First-principles data

- SrCoSb (P6₃/mmc, hexagonal): r2SCAN meta-GGA (remark: doubtful: the run may have ended in a false, metastable or unconverged electronic or spin state; without LO-TO splitting) highest zone-center phonon frequency 242 cm-1
- TaMn₂ Laves phase: PBEsol+DMFT at 600 K with a fixed double counting magnetic ions' share of the states at the poorer edge of the gap by DMFT, taken as 0 if there is no gap or a wide band sets it 0.00 %
- barium yttrium oxide (BaY₂O₄) (Pnma, orthorhombic), Y 3d5/2 photoelectron line: HSE06 hybrid DFT binding energy from the valence band top 152.96 eV
- Cs₂Cr(NO₃)₅ (P3₂21, trigonal): r2SCAN+U bulk modulus 13 GPa
- NiCrTe₂(100) (P2₁/c, monoclinic): r2SCAN+rVV10 surface energy 0.19 J/m2
- NiPtCuAl₃ (Pmm2, orthorhombic): PET-OMat-S (machine-learned potential) formation energy -0.29 eV/atom
- ordered Mg₀.₂₅Hg₀.₇₅Te (P4̄3m, cubic), lanthanum-for-mercury substitution (La_Hg): DD-RSH-CAM transition level above valence band (+1/0) 1.01 eV, transition level below conduction band (+1/0) 0.00 eV
- δ-AuSn (P6₃/mmc, hexagonal): PET-MAD-S 1.6 (machine-learned potential) lowest optical phonon at the zone centre (negative if imaginary) 47.89 cm⁻¹
- Hf₆TiN₈(212) (P1̄, triclinic): r2SCAN meta-GGA adsorption energy of whole H2 in r2SCAN -0.15 eV
- Zn₆SSe₂Te₃ (Pmm2, orthorhombic): r2SCAN meta-GGA formation energy -0.69 eV/atom
- BiPtAlO6 (P-31c), at 300 K: r2SCAN meta-GGA lattice thermal conductivity (a) 20 W/(m K), lattice thermal conductivity (b) 20 W/(m K), lattice thermal conductivity (c) 18 W/(m K)
- Ta₂O₃(TeO₃)₂ (P2₁/c, monoclinic), interstitial tellurium (Teᵢ): r2SCAN with HSE06 band edges (remark: further charges may be stable) transition level above valence band (+6/+4) 1.18 eV, transition level below conduction band (+6/+4) 3.50 eV, transition level above valence band (+4/+2) 2.49 eV, transition level below conduction band (+4/+2) 2.19 eV, transition level above valence band (+2/0) 2.82 eV, transition level below conduction band (+2/0) 1.85 eV
- Ba₄AgTa₃O₁₂ (Im3̄m, cubic): r2SCAN with spin–orbit coupling r2SCAN gap with the coupling 1.06 eV
- PtAsO₄ (I4₁md, tetragonal): r2SCAN meta-GGA formation energy -0.80 eV/atom
- NbRhPt₄ (Cmmm, orthorhombic): r2SCAN meta-GGA permittivity at 633 nm (ε2) 37
- Pb₃ZrTiRuO₉ (Amm2, orthorhombic): HISS net magnetic moment 0.13 μB/atom